First-principles data

| Formula | Space group | Method | Result |
|---|---|---|---|
| monoclinic Sc$_4$CNS$_2$ | P2/m | DFT-r2SCAN | energy above hull 24 meV/atom; cohesive energy 6.16 eV/atom; states at Fermi level 0.24 per eV per atom; unenhanced Sommerfeld coefficient 4.56 mJ/(mol K²); density 3.80 g/cm³ |
| monoclinic BaF$_4$ | P2$_1$/m | DFT-r2SCAN | vibrational entropy (50 K) 18.5 J/(mol K); vibrational entropy (100 K) 52.0 J/(mol K); vibrational entropy (200 K) 110.5 J/(mol K); vibrational entropy (298 K) 153.0 J/(mol K); vibrational entropy (600 K) 235.0 J/(mol K); vibrational entropy (1000 K) 297.5 J/(mol K) |